Task: estimate the r2SCAN result for hexagonal Mg14CrSb [P-6m2, no. 187].
Answer: Cr-3d N(EF) per eV per Cr atom 0.42, Sb-5s N(EF) per eV per Sb atom 0.018 and Sb-5p N(EF) per eV per Sb atom 0.37

Task: estimate the r2SCAN result for Y2Pt3CuAl4 [P-4m2].
Answer: Y-4d N(EF) per eV per Y atom 1.02, Pt-5d N(EF) per eV per Pt atom 0.31, Cu-3d N(EF) per eV per Cu atom 0.13 and Al-3p N(EF) per eV per Al atom 0.60

Task: estimate the r2SCAN result for SrZrNbIr2 [I-4m2].
Answer: Sr-4d N(EF) per eV per Sr atom 0.35, Zr-4d N(EF) per eV per Zr atom 0.59, Nb-4d N(EF) per eV per Nb atom 0.96 and Ir-5d N(EF) per eV per Ir atom 0.23

Q: What does r2SCAN give for orthorhombic Ru2GeAs [Pmc2_1, no. 26]?
A: The Ru-4d N(EF) per eV per Ru atom is 0.54, the Ge-4s N(EF) per eV per Ge atom is 0.022, the Ge-4p N(EF) per eV per Ge atom is 0.13, the As-4s N(EF) per eV per As atom is 0.024 and the As-4p N(EF) per eV per As atom is 0.14.